Simulation summary

- ScTiNi (P-62m): GGA-PBEsol cell volume V 146.9 Å³, number of atoms in the cell 9
- YBS3 (No. 155): r2SCAN+rVV10 cell volume V (hexagonal axes, Z = 3) 333.0 Å³, volume per atom 22.20 Å³
- Be15Au22Ir10 (No. 6): r²SCAN cell volume V 651.9 Å³, number of atoms in the cell 47
- RhPtO4 (No. 109): r²SCAN cell volume V 255.1 Å³, number of formula units Z 4
- Ga6AlN2As5 (Cm): r²SCAN cell volume V 529.2 Å³, number of formula units Z 2
- MoSSe (No. 164): GFN1-xTB (tight binding) (remark: doubtful: it relaxed to a cell whose proportions differ from the given one's by over 8%) cell volume V 227.9 Å³, number of formula units Z 4
- NiReNaP2 (No. 119): r²SCAN cell volume V 174.2 Å³, number of atoms in the cell 10, volume per atom 17.42 Å³
- CaUO4 (R-3m): r²SCAN cell volume V (hexagonal axes, Z = 3) 229.0 Å³, volume per atom 12.72 Å³
- Ba3Ga3Si2TaO14 (P321): GGA-PBEsol cell volume V (Z = 1) 324.4 Å³, volume per atom 14.10 Å³
- trirutile Ta2CuO6: GGA-PBEsol cell volume V (18 atoms) 204.3 Å³
- Mo6WTa2 (No. 12): PET-OMAD-S (machine-learned potential) cell volume V 284.7 Å³, number of formula units Z 2, volume per atom 15.82 Å³
- GaInHf6N (No. 156): mBEEF cell volume V (Z = 1) 165.5 Å³
- Co3Fe2Pt4Mn (No. 10): GGA-PBEsol cell volume V (10 atoms) 129.4 Å³
- CoAu2(CN)8·8H2O (No. 2): r2SCAN+rVV10 cell volume V 504.4 Å³, number of atoms in the cell 43
- NbAlSr2O6 (No. 87): PET-OMAD-S (machine-learned potential) cell volume V 234.3 Å³, number of formula units Z 2, volume per atom 11.72 Å³
- CoTiSrBa3O8 (No. 38): GGA-PBEsol cell volume V (Z = 2) 393.6 Å³